DFT results

zinc-blende BN, +1% equibiaxial strain in (111), other strain components zero
functional: GGA-PBEsol
directional harmonic mean hole mass ⟨1/m_h*⟩⁻¹: 0.521 m0
total energy per atom referenced to zero strain: 3.791 meV atom⁻¹
average in-plane stress (tensile positive): 10.26 GPa

Li2PbO3 (space group C2/c)
functional: HSE
formation energy: -1.42 eV/atom

SrCa2I6 (space group P-31m), temperature: 300
functional: Boltzmann equation in PET-MAD, on a structure that the potential relaxed and DFT didn't
direction-averaged lattice thermal conductivity at 300 K from the phonon BTE with a machine-learning interatomic potential: 0.63 W/mK
BTE-calculated κ_latt in the direction of easiest heat flow at 300 K (ML interatomic potential): 0.65 W/mK
LTC in the most thermally resistive direction at 300 K from the phonon Boltzmann equation with MLIP force constants: 0.61 W/mK
ratio of maximum to minimum directional lattice thermal conductivity at 300 K from the Boltzmann transport equation with a machine learning interatomic potential: 1.05
isotropic average of κ_l at 300 K in the absence of isotopic disorder (MLFF-based Boltzmann transport calculation): 0.64 W/mK
mean relative phonon linewidth at 300 K (BTE, machine-learning potential): 3.9 %

LuI2Br (space group P-1)
functional: r2SCAN+rVV10
ρ_calc: 5.52 g/cm3
decomposition energy (negative if stable): 5 meV atom⁻¹
E_coh: 3.95 eV/atom